First-principles data

## VRuGe in P-3m1
r²SCAN results
energy above hull: 72 meV/atom
cohesive energy: 5.30 eV/atom
states at Fermi level: 0.64 per eV per atom
unenhanced Sommerfeld coefficient: 4.53 mJ/(mol K²)
density: 9.11 g/cm³

## Fe2Pd3Pt2 in Cmmm
r²SCAN results
energy above hull: 55 meV/atom
cohesive energy: 4.89 eV/atom
states at Fermi level: 0.63 per eV per atom
unenhanced Sommerfeld coefficient: 10.50 mJ/(mol K²)
density: 13.37 g/cm³
formation energy with spin-orbit coupling: -0.164 eV/atom

## La3Cu2 in #139
r²SCAN results
energy above hull: 45 meV/atom
cohesive energy: 4.01 eV/atom
states at Fermi level: 0.88 per eV per atom
unenhanced Sommerfeld coefficient: 10.35 mJ/(mol K²)
density: 6.70 g/cm³

## Sr3LaMn4O12 in #229
r2SCAN+U results
energy above hull: 10 meV/atom
states at Fermi level: 0.09 per eV per atom
unenhanced Sommerfeld coefficient: 4.4 mJ/(mol K²)
density: 6.00 g/cm³

## PtInSn in #216
r²SCAN results
energy above hull: 0.0 meV/atom
cohesive energy: 4.34 eV/atom
states at Fermi level: 0.30 per eV per atom
unenhanced Sommerfeld coefficient: 2.10 mJ/(mol K²)
density: 10.72 g/cm³
formation energy with spin-orbit coupling: -0.541 eV/atom

## YPdGa2 in #63
r²SCAN results
energy above hull: 0.0 meV/atom
cohesive energy: 4.33 eV/atom
states at Fermi level: 0.38 per eV per atom
unenhanced Sommerfeld coefficient: 3.56 mJ/(mol K²)
density: 7.58 g/cm³

## MgNi2Zn in Fm-3m
r²SCAN results
energy above hull: 50 meV/atom
cohesive energy: 3.30 eV/atom
states at Fermi level: 0.33 per eV per atom
unenhanced Sommerfeld coefficient: 3.12 mJ/(mol K²)
density: 6.92 g/cm³

## SrRhAlSi2 in #119
r²SCAN results
energy above hull: 63 meV/atom
cohesive energy: 4.69 eV/atom
states at Fermi level: 0.27 per eV per atom
unenhanced Sommerfeld coefficient: 3.15 mJ/(mol K²)
density: 5.02 g/cm³

## Ni2Cu3Al3 in P-1
r²SCAN results
energy above hull: 73 meV/atom
cohesive energy: 4.34 eV/atom
states at Fermi level: 0.31 per eV per atom
unenhanced Sommerfeld coefficient: 5.92 mJ/(mol K²)
density: 6.72 g/cm³

## Y2FeIn3 in #194
r²SCAN results
energy above hull: 163 meV/atom
cohesive energy: 3.71 eV/atom
states at Fermi level: 0.56 per eV per atom
unenhanced Sommerfeld coefficient: 7.92 mJ/(mol K²)
density: 6.95 g/cm³

## RhPt2Ag in #123
r²SCAN results
energy above hull: 45 meV/atom
cohesive energy: 4.93 eV/atom
states at Fermi level: 0.78 per eV per atom
unenhanced Sommerfeld coefficient: 7.36 mJ/(mol K²)
density: 16.16 g/cm³
formation energy with spin-orbit coupling: -0.003 eV/atom

## YAuSi in #47
r²SCAN results
energy above hull: 27 meV/atom
cohesive energy: 4.96 eV/atom
states at Fermi level: 0.37 per eV per atom
unenhanced Sommerfeld coefficient: 2.61 mJ/(mol K²)
density: 8.44 g/cm³
formation energy with spin-orbit coupling: -0.921 eV/atom